{"formula": "YAuGeS₃", "sg": "Cmcm", "xc": "r²SCAN", "unit cell volume (24 atoms) [Å³]": 547.9, "volume per atom [Å³]": 22.83}
{"formula": "CaScSb", "sg": "P4/nmm", "xc": "GGA-PBEsol", "unit cell volume (6 atoms) [Å³]": 158.0}
{"formula": "TlSe-type InGaSe₂", "xc": "r²SCAN", "unit cell volume [Å³]": 417.4, "number of formula units Z": 4}
{"formula": "TiAl4", "sg": "I4/mmm", "xc": "PET-OMAD-S (machine-learned potential)", "unit cell volume (Z = 2) [Å³]": 160.6}
{"formula": "CaMgSbCl", "sg": "R-3m", "xc": "PET-OMAD-S+D3(BJ) (machine-learned potential)", "unit cell volume (hexagonal axes) [Å³]": 606.0, "number of atoms in the cell": 24}
{"formula": "TiNbLi₂", "sg": "P4/mmm", "xc": "r²SCAN", "unit cell volume (4 atoms) [Å³]": 61.55, "volume per atom [Å³]": 15.39}
{"formula": "Mg2Pd5Ag2Au3", "sg": "C2/m", "xc": "SevenNet-l3i5 (machine-learned potential)", "unit cell volume (24 atoms) [Å³]": 400.7}
{"formula": "CsCa₃BiTi₃Ta₂O₁₆", "sg": "P1̄", "xc": "r²SCAN", "unit cell volume (52 atoms) [Å³]": 684.8}
{"formula": "InGeAsO₆", "sg": "P312", "xc": "r2SCAN+rVV10", "unit cell volume [Å³]": 93.69, "number of atoms in the cell": 9}
{"formula": "ErCo₂Ge", "sg": "Pnma", "xc": "GGA-PBE", "unit cell volume (Z = 4) [Å³]": 248.0, "volume per atom [Å³]": 15.50}
{"formula": "Cs₄ZnCd₃As₄", "sg": "I4̄2m", "xc": "GGA-PBEsol", "unit cell volume [Å³]": 717.3, "number of atoms in the cell": 24, "volume per atom [Å³]": 29.89}
{"formula": "HfGaS", "sg": "P4/nmm", "xc": "r2SCAN+rVV10", "unit cell volume (6 atoms) [Å³]": 102.9}